DFT results

Q: What does DFT (r2SCAN) give for orthorhombic LaIr2B2 [Fddd, No. 70]?
A: The vibrational Helmholtz free energy at 50 K is 52 meV atom⁻¹, the vibrational Helmholtz free energy at 100 K is 49 meV atom⁻¹, the vibrational Helmholtz free energy at 200 K is 33 meV atom⁻¹, the vibrational Helmholtz free energy at 298 K is 9 meV atom⁻¹, the vibrational Helmholtz free energy at 600 K is -104 meV atom⁻¹ and the vibrational Helmholtz free energy at 1000 K is -310 meV atom⁻¹.

Task: estimate the DFT (r2SCAN) result for tetragonal Be2GeSiP4 [I-4, No. 82].
Answer: vibrational Helmholtz free energy at 50 K 67 meV atom⁻¹, vibrational Helmholtz free energy at 100 K 66 meV atom⁻¹, vibrational Helmholtz free energy at 200 K 58 meV atom⁻¹, vibrational Helmholtz free energy at 298 K 44 meV atom⁻¹, vibrational Helmholtz free energy at 600 K -37 meV atom⁻¹ and vibrational Helmholtz free energy at 1000 K -200 meV atom⁻¹

Q: What does DFT (r2SCAN) give for YP5 [P21/m]?
A: The vibrational Helmholtz free energy at 50 K is 51 meV atom⁻¹, the vibrational Helmholtz free energy at 100 K is 49 meV atom⁻¹, the vibrational Helmholtz free energy at 200 K is 38 meV atom⁻¹, the vibrational Helmholtz free energy at 298 K is 17 meV atom⁻¹, the vibrational Helmholtz free energy at 600 K is -84 meV atom⁻¹ and the vibrational Helmholtz free energy at 1000 K is -276 meV atom⁻¹.

Q: What does DFT (r2SCAN) give for orthorhombic TlH2PO3 [Pna21, No. 33]?
A: The vibrational Helmholtz free energy at 50 K is 131 meV atom⁻¹, the vibrational Helmholtz free energy at 100 K is 127 meV atom⁻¹, the vibrational Helmholtz free energy at 200 K is 112 meV atom⁻¹, the vibrational Helmholtz free energy at 298 K is 91 meV atom⁻¹ and the vibrational Helmholtz free energy at 1000 K is -165 meV atom⁻¹.

Q: What does DFT (r2SCAN) give for orthorhombic LiAg3O2 [Ibam, No. 72]?
A: The vibrational Helmholtz free energy at 50 K is 44 meV atom⁻¹, the vibrational Helmholtz free energy at 100 K is 40 meV atom⁻¹, the vibrational Helmholtz free energy at 200 K is 22 meV atom⁻¹, the vibrational Helmholtz free energy at 298 K is -5 meV atom⁻¹, the vibrational Helmholtz free energy at 600 K is -129 meV atom⁻¹ and the vibrational Helmholtz free energy at 1000 K is -350 meV atom⁻¹.

Task: estimate the DFT (r2SCAN) result for orthorhombic Rb2MgH4 [Pnma, No. 62].
Answer: vibrational Helmholtz free energy at 50 K 87 meV atom⁻¹, vibrational Helmholtz free energy at 100 K 83 meV atom⁻¹, vibrational Helmholtz free energy at 200 K 67 meV atom⁻¹, vibrational Helmholtz free energy at 298 K 44 meV atom⁻¹, vibrational Helmholtz free energy at 600 K -58 meV atom⁻¹ and vibrational Helmholtz free energy at 1000 K -245 meV atom⁻¹

Task: estimate the r2SCAN+rVV10 result for In2S [P31m].
Answer: vibrational Helmholtz free energy at 50 K 17 meV atom⁻¹, vibrational Helmholtz free energy at 100 K 8 meV atom⁻¹, vibrational Helmholtz free energy at 200 K -24 meV atom⁻¹, vibrational Helmholtz free energy at 298 K -68 meV atom⁻¹, vibrational Helmholtz free energy at 600 K -246 meV atom⁻¹ and vibrational Helmholtz free energy at 1000 K -543 meV atom⁻¹

Q: What does DFT (r2SCAN) give for monoclinic Ba2CaWO6 [C2/m, No. 12]?
A: The vibrational Helmholtz free energy at 50 K is 55 meV atom⁻¹, the vibrational Helmholtz free energy at 100 K is 52 meV atom⁻¹, the vibrational Helmholtz free energy at 200 K is 38 meV atom⁻¹, the vibrational Helmholtz free energy at 298 K is 15 meV atom⁻¹, the vibrational Helmholtz free energy at 600 K is -92 meV atom⁻¹ and the vibrational Helmholtz free energy at 1000 K is -290 meV atom⁻¹.